PBEsol run on Rb3K2AuSb2 (space group R-3m) finished: conventional cell volume (hexagonal axes) = 903.0 Å³, number of formula units Z = 3, volume per atom = 37.63 Å³
r2SCAN run on Sr2HfZrO6 (space group P4/mmm, No. 123) finished: conventional cell volume = 141.2 Å³, number of formula units Z = 1
r2SCAN+rVV10 run on WTeBr4 (space group I4, No. 79) finished: conventional cell volume (12 atoms) = 394.1 Å³
SevenNet-l3i5+D3(BJ) (machine-learned potential) run on BaSnF6 (space group Cmme, No. 67) finished: conventional cell volume (Z = 4) = 483.7 Å³
HSE06 run on Mg2PbSnSe4 (space group Pmm2, No. 25) finished: conventional cell volume = 197.6 Å³, number of formula units Z = 1
r2SCAN run on Y4Nb2Zn3C3 (space group C2/c, No. 15) finished: conventional cell volume = 876.0 Å³, number of formula units Z = 4
r2SCAN run on WPt3Cu2 (space group P4/mmm, No. 123) finished: conventional cell volume (Z = 1) = 84.67 Å³
SOGGA11 run on L12 TiCo3 (space group Pm-3m, No. 221) finished: conventional cell volume (Z = 1) = 49.21 Å³